DFT results

## V2MnCo3Ga2 (Pn-3m)
r²SCAN results
mean Bader charge on vanadium atoms: 0.97 e
mean Bader charge on manganese atoms: -0.14 e
mean Bader charge on cobalt atoms: -0.55 e
mean Bader charge on gallium atoms: -0.07 e

## Ca2Sn2Bi (P4/mbm)
r2SCAN+rVV10 results
mean Bader charge on calcium atoms: 1.38 e
mean Bader charge on tin atoms: -1.11 e
mean Bader charge on bismuth atoms: -0.53 e